First-principles data

DFT (LDA) predicts that AlGa$_{2}$InP$_{3}$As in Cm has a cell volume (32 atoms) of 699.4 Å³ and a volume per atom of 21.86 Å³.

DFT (r2SCAN) gives Al3InAs4 in P-43m a volume of the conventional unit cell of 193.0 Å³, a number of formula units Z of 1 and a volume per atom of 24.12 Å³.

DFT-PBE predicts that Ag$_{2}$AuCo in Pmm2 has a unit-cell volume of 65.13 Å³ and a number of atoms in the cell of 4.

DFT-PBEsol predicts that Sc$_{6}$Zn$_{2}$O in Fm$\bar{3}$m has a unit cell volume (Z = 4) of 651.3 Å³.